Calculated properties

With r2SCAN meta-GGA, we obtain for SrCu9Si4 (I4/mcm) a Fermi-level DOS projected onto Sr 4d orbitals (per eV per Sr atom) of 0.29, a Fermi-level DOS projected onto Cu 3d orbitals (per eV per Cu atom) of 0.054 and a Fermi-level DOS projected onto Si 3p orbitals (per eV per Si atom) of 0.20.

Calculations on Cs$_{2}$U$_{2}$SnTe$_{6}$ (C2/m, #12) with HSE06 hybrid DFT yield a theoretical band gap of 1.5 eV.

Calculations on Ta$_{2}$PtSe$_{7}$ (C2/m, #12) with r2SCAN+rVV10 yield an energy barrier for interlayer sliding of 3.62 meV/Å^2 and an interlayer sliding barrier (at the harder gap if there are two) of 3.62 meV/Å^2.

Calculations on Ba$_{2}$Al$_{6}$O$_{11}$(010) (Pnnm, #58) (terminated by 2 Al, with O beneath, from the bulk band edges) with r2SCAN meta-GGA yield a valence band maximum below the vacuum level of 6.7 eV.

Calculations on La$_{6}$RuAg$_{2}$ (P2$_{1}$/c, #14) with r2SCAN meta-GGA yield a number of 5d electrons per lanthanum atom in filled states of 2.3, a normalized first moment of the occupied La 5d projected density of states about E$_{F}$ of -1.33 eV, a number of 4f electrons per lanthanum atom in filled states of 0.1, a normalized first moment of the occupied La 4f projected density of states about E$_{F}$ of -1.37 eV, a number of 4d electrons per ruthenium atom in filled states of 7.3 and a normalized first moment of the occupied Ru 4d projected density of states about E$_{F}$ of -2.23 eV.

With r2SCAN+rVV10, we obtain for Na3AlBi2 (Ibam) an energy separation between the two highest valence bands of 0.04 eV.

Calculations on Cl on S's site in Ge2P2S6 (Pc) (site 2a at 0.48 0.45 0.28) with DD-RSH-CAM yield a (+/-) charge transition level above the VBM of 1.57 eV and a (+/-) charge transition level below the CBM of 1.63 eV.

With r2SCAN meta-GGA, we obtain for Ba$_{2}$Pd$_{3}$In (R$\bar{3}$m, #166) a modulus of the palladium nuclear quadrupole coupling e²Qq/h of 131 MHz, a highest nuclear quadrupole resonance frequency of palladium of 38.0 MHz, a zz component of the In electric-field-gradient tensor in its principal axis system of -4.31 ×10²¹ V/m², an asymmetry parameter η of the In EFG tensor of 0.00, a modulus of the indium nuclear quadrupole coupling e²Qq/h of 80.5 MHz and a highest nuclear quadrupole resonance frequency of indium of 13.4 MHz.

With r2SCAN+rVV10 and r2SCAN, we obtain for AgAlTeS (Cc, #9) an electron–LO-phonon coupling constant α$_{e}$ of 0.346, an electron polaron binding energy of 12 meV, an electron polaron mass of 0.19 m₀, a hole Fröhlich coupling constant of 0.603, an E$_{bind}$ of the hole polaron of 21 meV and a m* (hole polaron) of 0.50 m₀.

Calculations on SrGe$_{2}$VO$_{7}$ (C2, #5) with HSE06 hybrid DFT yield a theoretical smallest direct band-gap energy E$_{g}$,dir of 3.35 eV.

Calculations on TiAg2BeSe4 (I-4) with r2SCAN meta-GGA yield a mean atomic volume of 23 Å^3/atom.

With r2SCAN+rVV10, we obtain for AuCrTe$_{4}$ (P2/m, #10) a mean atomic volume of 28 Å^3/atom.

With HSE06 hybrid DFT, we obtain for Ba$_{2}$AuO$_{2}$F (R$\bar{3}$m, #166) an E$_{f}$ of -2.4 eV per atom.

With r2SCAN meta-GGA, we obtain for CsNaMg2Sb2 (P4mm) an E$_{f}$ of -0.7 eV per atom.

With r2SCAN meta-GGA, we obtain for KTlAl$_{2}$As$_{4}$S$_{10}$ (P1, #1) a mean atomic volume of 26 Å^3/atom.

Calculations on CuGeAsTe (R3m, #160) with r2SCAN meta-GGA yield an EPC constant λ of 0.27, a relative contribution of the three lowest phonon branches to λ of 42 %, a superconducting critical temperature T$_{c}$ of 0.00 K, an anisotropic T$_{c}$ of 0.00 K, a phonon-enhanced Sommerfeld coefficient of 2.8 mJ/(K² mol of formula units) and a total density of states at E$_{F}$ (spin up + spin down) of 0.24 per eV per atom.

With HSE06 hybrid DFT, we obtain for La$_{3}$Mg$_{2}$Sb$_{3}$O$_{14}$ (R$\bar{3}$m, #166) an electronic part of the relative permittivity (ε$_{el}$) of 3.73, a refractive index n of 1.93, a birefringence δ of 0.001, a normal-incidence reflectance below the band gap of 0.101 and an optical polarizability of 32.7 Å³ per formula unit.

Calculations on K$_{3}$AcNp$_{2}$Te$_{6}$ (C2/m, #12) with r2SCAN+rVV10 yield a cohesive energy E$_{c}$ of 4.16 eV per atom and a mass density of 5.74 g/cm^3.

With r2SCAN meta-GGA, we obtain for Sr$_{2}$Pd$_{4}$GaAs$_{3}$ (P$\bar{4}$m2, #115) a hyperbolic bandwidth of 0.00 eV and a mean imaginary part of the interband dielectric function from 800 to 2500 nm of 29.

Calculations on MoP$_{2}$ (Fd$\bar{3}$m, #227) with r2SCAN meta-GGA yield a mean atomic volume of 46 Å^3/atom.

With r2SCAN meta-GGA, we obtain for BaYON (Pca2$_{1}$, #29) an electron effective mass of 0.44 m₀.

With r2SCAN meta-GGA, we obtain for WCr$_{3}$ (Cmcm, #63) a mean atomic volume of 13 Å^3/atom.

With r2SCAN+U, scaled to measurement, we obtain for MgBe$_{2}$(PO$_{4}$)$_{2}$ (P$\bar{3}$c1, #165) an E$_{em}$(Mn²⁺) from r²SCAN+U of 2.26 eV.

With HSE06 hybrid DFT, we obtain for Si(001)/TiN(001) heterointerface with B atoms occupying Si sites (1.35×10¹⁴ per cm²) (remark: an idealized interface; the same calculation in r2SCAN failed its lab check) a Schottky barrier height for electrons, φ$_{Bn}$ of 0.93 eV and a p-type Schottky barrier height of 0.22 eV.